compound & functional & remark & valence offset (film less substrate) [eV] & conduction offset (film less substrate) [eV] \\
\hline
perovskite KTaO$_3$(100) with a tetragonal BaSrTi$_2$O$_6$(110) [perovskite (100)] overlayer & r2SCAN+rVV10 with HSE06 band edges & - & 0.81 & 0.69 \\
I4/mmm Ba4As2O(101) on P-3c1 Mg4Ta2O9(0001) & r2SCAN+rVV10 with HSE06 band edges & - & 3.71 & -1.04 \\
orthorhombic MgSiN$_2$(100) with a cubic SiGe(110) overlayer & r2SCAN+rVV10 with HSE06 band edges & - & 2.75 & -1.83 \\
orthorhombic ZnSiN$_2$(100) with a monoclinic PrNbO$_4$(110) overlayer & r2SCAN+rVV10 with HSE06 band edges & 4f levels left out & -0.338 & 0.0213 \\
tetragonal PdS(001) with a tetragonal SrHCl(001) overlayer & r2SCAN+rVV10 with HSE06 band edges & - & -1.28 & 2.88 \\
orthorhombic BaSi$_2$O$_5$(100) with a rhombohedral NaTmS$_2$(0001) overlayer & r2SCAN+rVV10 with HSE06 band edges & 4f levels left out & 2.29 & -1.22 \\
hexagonal MoSe$_2$(0001) with a rhombohedral CsICl$_2$(0001) overlayer & r2SCAN+rVV10 with HSE06 band edges & - & -0.93 & 0.87 \\
tetragonal Bi$_2$O$_2$Te(101) with an orthorhombic InS(010) overlayer & r2SCAN+rVV10 with HSE06 band edges & - & -1.87 & -0.186 \\
Pnma BiCuS2(001) on P4mm BaTiO3(100) & r2SCAN+rVV10 with HSE06 band edges & - & -0.0396 & -2.12 \\
tetragonal ZnSnAs$_2$(110) with a cubic CdSe(110) overlayer & r2SCAN+rVV10 with HSE06 band edges & not checked against measurements & -0.90 & -0.15 \\
cubic CrN(100) with a cubic ZrOS(100) overlayer & r2SCAN+rVV10 with HSE06 band edges & - & -1.45 & 0.42 \\
orthorhombic RuGa$_2$(010) with an orthorhombic As$_2$O$_5$(110) overlayer & r2SCAN+rVV10 with HSE06 band edges & - & -3.64 & -0.44 \\
cubic InAs(110) with a half-Heusler LiAlGe(110) overlayer & r2SCAN+rVV10 with HSE06 band edges & - & 0.709 & 0.743 \\
R-3m Bi2Te3(0001) on C2/c NdNbO4(010) & r2SCAN+rVV10 with HSE06 band edges & 4f levels left out & 2.54 & -2.38 \\
Pnma GdAlO3(100) on P42/nmc HfO2(100) & r2SCAN+rVV10 with HSE06 band edges & 4f levels left out & -1.14 & -0.612 \\
Pnma ThS2(001) on R-3m Sb2Te3(0001) & r2SCAN+rVV10 with HSE06 band edges & - & -0.351 & 1.09 \\
tetragonal CdZnTe$_2$(001) [zincblende (100)] with a cubic BaS(100) overlayer & r2SCAN+rVV10 with HSE06 band edges & - & -1.19 & 0.342 \\
cubic ZnS(110) with a tetragonal NiSi$_3$P$_4$(102) overlayer & r2SCAN+rVV10 with HSE06 band edges & - & 1.93 & -0.562 \\
rhombohedral RbPrSe$_2$(0001) with an orthorhombic La$_3$TaO$_7$(110) overlayer & r2SCAN+rVV10 with HSE06 band edges & 4f levels left out & -0.425 & 1.99 \\
cubic CuBr(110) with an orthorhombic LaScO$_3$(100) overlayer & r2SCAN+rVV10 with HSE06 band edges & - & -0.872 & 2.78 \\
Fm-3m HfO2(110) on C2/c BiVO4(010) & r2SCAN+rVV10 with HSE06 band edges & - & 0.241 & 2.53 \\
α-Cr$_2$O$_3$(0001) with a hexagonal MoS$_2$(0001) overlayer & r2SCAN+rVV10 with HSE06 band edges & - & 0.81 & -2.29 \\
cubic Cu$_3$NbS$_4$(110) with a cubic InSb(110) overlayer & r2SCAN+rVV10 with HSE06 band edges & - & 1.26 & -1.23 \\
cubic Si(110) with a rhombohedral ZnPtF$_6$(01-12) overlayer & r2SCAN+rVV10 with HSE06 band edges & - & -2.79 & 0.359 \\